DFT results

Q: What does r2SCAN give for Li2MnOSe in P4/mbm?
A: The density is 4.20 g/cm3, the formation energy with respect to competing phases is -4 meV atom⁻¹ and the cohesive energy E_c is 3.97 eV atom⁻¹.

Task: estimate the r2SCAN+U result for LaMn7O12 in C2/m.
Answer: density 5.65 g/cm3, formation energy with respect to competing phases 6 meV atom⁻¹ and Fermi-level density of states 0.14 per eV per atom

Task: estimate the r2SCAN+D4 result for Y2GeTe7 in Cmmm.
Answer: density 6.37 g/cm3, formation energy with respect to competing phases 51 meV atom⁻¹ and Fermi-level density of states 0.27 per eV per atom

Task: estimate the r2SCAN result for Ba3Pd8Ge8 in C2 (no spin).
Answer: density 8.20 g/cm3, cohesive energy E_c 4.20 eV atom⁻¹ and Fermi-level density of states 0.418 per eV per atom

Q: What does r2SCAN give for As in R-3m?
A: The density is 4.37 g/cm3, the formation energy with respect to competing phases is -3 meV atom⁻¹ and the cohesive energy E_c is 2.87 eV atom⁻¹.
Experimentally, As (trigonal, R-3m) has a density of 5.7 g/cm³ (298 K).

Q: What does r2SCAN+U give for CsBiCoO4 in P1?
A: The density is 5.26 g/cm3 and the formation energy with respect to competing phases is 184 meV atom⁻¹.

Task: estimate the r2SCAN result for brannerite-type CdV2O6.
Answer: density 4.80 g/cm3, formation energy with respect to competing phases -12 meV atom⁻¹ and cohesive energy E_c 5.35 eV atom⁻¹
As measured, CdV2O6 (C2/m) has a density of 4280 kg/m³.

Task: estimate the r2SCAN+rVV10 result for SrCa(SO4)2 in Amm2.
Answer: density 3.30 g/cm3, formation energy with respect to competing phases 24 meV atom⁻¹ and cohesive energy E_c 5.20 eV atom⁻¹

Q: What does r2SCAN give for Lu3Ru9Be2B4 in P6/mmm?
A: The density is 10.42 g/cm3, the cohesive energy E_c is 6.08 eV atom⁻¹ and the Fermi-level density of states is 0.81 per eV per atom.

Q: What does r2SCAN+U give for Ni9Al2O12 in C2/m?
A: The density is 6.08 g/cm3 and the formation energy with respect to competing phases is 47 meV atom⁻¹.

Task: estimate the r2SCAN result for Tc2Os6IrC in P3m1.
Answer: density 19.39 g/cm3, formation energy with respect to competing phases 73 meV atom⁻¹, cohesive energy E_c 7.62 eV atom⁻¹ and Fermi-level density of states 0.59 per eV per atom

Q: What does r2SCAN give for BaRhBi3 in I4mm?
A: The density is 9.54 g/cm3, the formation energy with respect to competing phases is 67 meV atom⁻¹, the cohesive energy E_c is 3.37 eV atom⁻¹ and the Fermi-level density of states is 0.64 per eV per atom.

Q: What does r2SCAN+rVV10 give for KHCl2 in R-3m?
A: The density is 1.54 g/cm3, the formation energy with respect to competing phases is 55 meV atom⁻¹ and the cohesive energy E_c is 2.91 eV atom⁻¹.

Task: estimate the r2SCAN+rVV10 result for CuInSiTe4 in I-4.
Answer: density 5.67 g/cm3 and cohesive energy E_c 3.31 eV atom⁻¹

Task: estimate the r2SCAN+rVV10 result for tellurite (TeO2).
Answer: density 5.80 g/cm3, formation energy with respect to competing phases 7 meV atom⁻¹ and cohesive energy E_c 3.85 eV atom⁻¹
When it is measured, the density is 5.9 g/cm³ (tellurite). When TeO2 (P41212) is measured, the cohesive energy is 3.57 eV per atom (heats of formation).

Q: What does r2SCAN+rVV10 give for BaCrTe2 in Cmcm?
A: The density is 5.09 g/cm3 and the cohesive energy E_c is 3.84 eV atom⁻¹.

Task: estimate the r2SCAN result for KNaTeS2 in Pmn21.
Answer: density 3.05 g/cm3 and cohesive energy E_c 2.88 eV atom⁻¹

Task: estimate the r2SCAN result for HfIr2Be in Fm-3m.
Answer: density 16.40 g/cm3, formation energy with respect to competing phases 182 meV atom⁻¹, cohesive energy E_c 6.87 eV atom⁻¹ and Fermi-level density of states 0.05 per eV per atom

Task: estimate the r2SCAN+U result for MnBr2 in P-1.
Answer: density 4.13 g/cm3 and formation energy with respect to competing phases 48 meV atom⁻¹
In experiments on MnBr2 (CdI2 type, P-3m1), the density is 4.385 g/cm³ (298 K, pycnometry in toluene).

Task: estimate the r2SCAN result for PdGaO2 in R-3m.
Answer: density 7.66 g/cm3, formation energy with respect to competing phases 21 meV atom⁻¹, cohesive energy E_c 4.58 eV atom⁻¹ and Fermi-level density of states 0.11 per eV per atom

Task: estimate the PBE result for L-SbOF in Pnma.
Answer: density 4.70 g/cm3, formation energy with respect to competing phases -11 meV atom⁻¹ and cohesive energy E_c 4.10 eV atom⁻¹

Q: What does r2SCAN+U give for TiVO3 in R-3?
A: The density is 4.65 g/cm3 and the formation energy with respect to competing phases is -47 meV atom⁻¹.

Q: What does r2SCAN+rVV10 give for Ca(OH)2 in Pmn2_1?
A: The density is 2.40 g/cm3, the formation energy with respect to competing phases is 34 meV atom⁻¹ and the cohesive energy E_c is 4.54 eV atom⁻¹.
In experiments on Ca(OH)2 (P-3m1), the cohesive energy is 2097.9 kJ/mol (298 K, enthalpy of atomisation at 298.15 K). In experiments on Ca(OH)2 (portlandite, P-3m1), the density is 2.24 g/cm³.

Q: What does PBE give for Tl2TiO3 in Cmcm?
A: The density is 7.91 g/cm3, the formation energy with respect to competing phases is 80 meV atom⁻¹ and the cohesive energy E_c is 4.94 eV atom⁻¹.

Q: What does PBE give for CsICl4 in I4/mcm?
A: The density is 2.70 g/cm3, the formation energy with respect to competing phases is -79 meV atom⁻¹ and the cohesive energy E_c is 2.21 eV atom⁻¹.
In the lab, CsICl4 (phase not stated) shows a density of 3.37 g/cm³.

Q: What does r2SCAN+rVV10 give for Na2LuBiS4 in I-4m2?
A: The density is 5.28 g/cm3, the formation energy with respect to competing phases is 43 meV atom⁻¹ and the cohesive energy E_c is 4.17 eV atom⁻¹.

Task: estimate the r2SCAN+rVV10 result for RbLiP in I4/mmm.
Answer: density 2.72 g/cm3, formation energy with respect to competing phases 96 meV atom⁻¹ and cohesive energy E_c 2.52 eV atom⁻¹

Q: What does r2SCAN+rVV10 give for Na4TlBr5 in I4/m?
A: The density is 4.10 g/cm3, the formation energy with respect to competing phases is 34 meV atom⁻¹ and the cohesive energy E_c is 3.03 eV atom⁻¹.

Task: estimate the r2SCAN result for NaSn2SbS4 in Cm.
Answer: density 4.17 g/cm3, formation energy with respect to competing phases 34 meV atom⁻¹ and cohesive energy E_c 3.36 eV atom⁻¹

Task: estimate the r2SCAN+rVV10 result for NbO2F in Cc.
Answer: density 4.36 g/cm3 and cohesive energy E_c 6.42 eV atom⁻¹
When NbO2F (Pm-3m) is measured, the density is 4 g/cm³.

Task: estimate the r2SCAN result for BaNiSi3 in I4mm.
Answer: density 5.03 g/cm3, formation energy with respect to competing phases 108 meV atom⁻¹, cohesive energy E_c 4.49 eV atom⁻¹ and Fermi-level density of states 0.38 per eV per atom

Task: estimate the r2SCAN result for YMnGa in Amm2.
Answer: density 5.77 g/cm3, cohesive energy E_c 3.85 eV atom⁻¹ and Fermi-level density of states 0.283 per eV per atom